{"compound": "ZnTl3AsSe4", "space_group": "P1", "method": "DFT (r2SCAN)", "unit cell volume (9 atoms) [Å³]": 262.8}
{"compound": "Ti30WMo6N39", "space_group": "P-31m", "method": "DFT (PBEsol)", "unit cell volume [Å³]": 722.8, "number of atoms in the cell": 76}
{"compound": "SrLaIr2Ga2", "space_group": "P-3m1", "method": "DFT (r2SCAN)", "unit cell volume [Å³]": 138.0, "number of atoms in the cell": 6, "volume per atom [Å³]": 23.00}
{"compound": "AgAsSe₂", "space_group": "R3m", "method": "LAK", "unit cell volume (hexagonal axes, Z = 3) [Å³]": 279.4}
{"compound": "Hg2CdZnO4", "space_group": "I-42m", "method": "DFT (r2SCAN)", "unit cell volume [Å³]": 250.4, "number of atoms in the cell": 16}
{"compound": "Nd(HCO2)(SO4)·H2O", "space_group": "P41", "method": "DFT (r2SCAN)", "unit cell volume [Å³]": 569.9, "number of formula units Z": 4, "volume per atom [Å³]": 10.96}
{"compound": "V₂CrScO₆", "space_group": "P1", "method": "r²SCAN+U", "unit cell volume [Å³]": 104.3, "number of formula units Z": 1}
{"compound": "Pd4B", "space_group": "Pm", "method": "DFT (r2SCAN)", "unit cell volume (15 atoms) [Å³]": 199.9}